Simulation summary

tetragonal In2CuNaTe4 (I-4) was studied in r2SCAN+rVV10 shifted to the HSE06 gap, where its ordinary refractive index at 589 nm equals 3.49 and its refractive index nc at 589 nm equals 3.35.
D03 W3Ta was studied in PBEsol + SOC, where its ωp equals 6.8 eV, its square root of the mean-square Fermi velocity equals 0.84 ×10⁶ m/s, its Allen–Dynes logarithmically averaged phonon energy equals 18 meV, its coupling-weighted RMS phonon energy equals 20 meV, its electron-phonon coupling constant λ times mean square phonon energy equals 81 meV² and its phonon energy at which the cumulative electron-phonon coupling λ(ω) reaches half its total equals 20 meV.
Within DFT (PBEsol), monoclinic CoRhRu2 (P2/m) is found to have a bulk modulus B of 314 GPa.
orthorhombic C8H2Cl2N2O2 (Pnma) was studied in r2SCAN+rVV10, where its number of electrons in occupied 2p states per C atom equals 2.3, its C 2p-band center vs. VBM (occupied states) equals -5.65 eV, its number of electrons in occupied 1s states per H atom equals 0.4, its H 1s-band center vs. VBM (occupied states) equals -9.05 eV, its number of electrons in occupied 2p states per O atom equals 4.6 and its O 2p-band center vs. VBM (occupied states) equals -5.23 eV.